Computed values

VFe (space group Pm-3m), (110) surface, 12.2 Å film / DFT-PBE (remark: doubtful) / ⟨d_NN⟩ 2.438 angstrom / distance between the top and bottom atomic planes of the slab 10.27 angstrom / min. internuclear distance 2.324 angstrom
orthorhombic ZnSiN2 (space group Pna21), (100) surface, 7.9 Å film / DFT-r2SCAN / ⟨d_NN⟩ 1.743 angstrom / distance between the top and bottom atomic planes of the slab 6.338 angstrom / min. internuclear distance 1.637 angstrom
InGaAs2 (space group R3m), on the lattice of InGaP2 / DFT-PBEsol / ⟨d_NN⟩ 2.408 angstrom / mean distance between the arsenic site and the 4 closest atoms 2.455 angstrom
CdO, two-dimensional crystal, lattice fixed to that of SnO / DFT-PBEsol / ⟨d_NN⟩ 2.191 angstrom / distance between the outermost atomic planes 2.265 angstrom / mean distance between the cadmium site and the 3 closest atoms 2.198 angstrom
VSn2S6 (space group C2/m, monoclinic), two-dimensional crystal, 1 layer thick / PBE+D3(BJ) / ⟨d_NN⟩ 2.467 angstrom / distance between the outermost atomic planes 3.037 angstrom / length of lattice vector a 3.518 angstrom / b 18.79 angstrom
hexagonal graphite (C), [1-100]–[11-20] shear strain: +3% / rev-vdW-DF2 / ⟨d_NN⟩ 1.410 angstrom / minimum first-shell distance around C 1.410 angstrom / longest C bond length in the first coordination shell 1.438 angstrom
SrMgFeH6 (space group F-43m, cubic), lattice fixed to that of CaMgFeH6 / DFT-PBEsol / ⟨d_NN⟩ 1.745 angstrom / mean distance between the strontium site and the 12 closest atoms 2.350 angstrom
zincblende BP (space group F-43m, cubic), (110) facet, d_slab = 9.6 Å / DFT-PBEsol / ⟨d_NN⟩ 1.925 angstrom / distance between the top and bottom atomic planes of the slab 8.274 angstrom / min. internuclear distance 1.889 angstrom
w-BN, [1-100]–[0001] shear strain: +4.5% / DFT-PBEsol / ⟨d_NN⟩ 1.547 angstrom / minimum first-shell distance around N 1.544 angstrom / longest N bond length in the first coordination shell 1.579 angstrom
Li3Bi (space group Fm-3m), on the lattice of Li3Sb / DFT-r2SCAN / ⟨d_NN⟩ 2.828 angstrom / mean distance between the bismuth site and the 8 closest atoms 2.828 angstrom
MgZnSe2 (space group R-3m, rhombohedral), [11-20]–[0001] shear strain: +3.38% / DFT-r2SCAN / ⟨d_NN⟩ 2.624 angstrom / minimum first-shell distance around Se 2.594 angstrom / longest Se bond length in the first coordination shell 2.740 angstrom
Ga2AlP2As (space group Cm, monoclinic), (010) facet, d_slab = 3.9 Å / DFT-PBEsol / ⟨d_NN⟩ 2.312 angstrom / distance between the top and bottom atomic planes of the slab 2.644 angstrom / min. internuclear distance 2.283 angstrom
Au4Cu (space group R-3m, rhombohedral), (10-11) facet, d_slab = 7.6 Å / DFT-PBE / ⟨d_NN⟩ 2.721 angstrom / distance between the top and bottom atomic planes of the slab 6.656 angstrom / min. internuclear distance 2.608 angstrom
GaN, +1.6% biaxial (11-20) strain at constant perpendicular cell length / DFT-PBEsol / ⟨d_NN⟩ 1.963 angstrom / minimum first-shell distance around N 1.963 angstrom / longest N bond length in the first coordination shell 1.979 angstrom
TiAlAs (space group Fdd2, orthorhombic), (010) facet, d_slab = 8.9 Å / DFT-PBE / ⟨d_NN⟩ 2.610 angstrom / distance between the top and bottom atomic planes of the slab 7.124 angstrom / min. internuclear distance 2.557 angstrom
AlBSb2 (space group R3m, rhombohedral), (11-20) facet, d_slab = 8.0 Å / DFT-r2SCAN / ⟨d_NN⟩ 2.370 angstrom / distance between the top and bottom atomic planes of the slab 7.187 angstrom / min. internuclear distance 2.266 angstrom